First-principles data

C2H7NS in #9 / r²SCAN+rVV10 / net moment 0.00 μB/formula unit
Cs3Tl(SO4)2 in #164 / r²SCAN / total spin moment 0.00 μB/formula unit
Ta2Co3Ag2 in #160 / r²SCAN (remark: another spin order may be lower) / magnetic moment 4.97 μB/formula unit
NpNi2 in #166 / LDA / total spin moment per formula unit 0.00 μB
CrBiS2 in #166 / HISS / net moment 0.00 μB/formula unit
Ba2Mg3Cd in #166 / r²SCAN+rVV10 / total spin moment 0.00 μB/formula unit
Ca3YMn3O3(BO3)4 in #6 / r²SCAN+U / total spin moment 12.00 μB/formula unit
K2CuO2 in I4/mmm / OFR2 (remark: another spin order may be lower) / magnetic moment 1.0 μB per formula unit
La8RhIr4 in R-3m / r²SCAN (remark: the magnetic order is undecided) / net magnetic moment per f.u. 0.5 Bohr magnetons
LiSr2ReO6 in #14 / r²SCAN / total spin moment 0.00 μB/formula unit
Cu6GaAl in #225 / r²SCAN / total spin moment 0.00 μB/formula unit
La4Mn3FeSi4 in #121 / GGA-PBE (remark: another spin order may be lower) / total magnetic moment 5.19 μB per formula unit
CaSnSb2Br4 in #11 / r²SCAN+rVV10 / magnetic moment 0.00 μB per formula unit
Hf13Zr4C8 in P3m1 / r²SCAN / net magnetic moment per f.u. 0.00 Bohr magnetons
SrTh2GeNb2O12 in #15 / r²SCAN / net magnetic moment 0.00 μB per formula unit
Cs2AgNbS4 in #70 / r²SCAN+rVV10 / total magnetic moment 0.00 μB per formula unit